DFT results

crystal & space group & theory & lowest zone-center optical phonon frequency (negative if imaginary) [cm^-1] \\
\hline
Ta2S5 & C2/c & PBEsol & 43.11 \\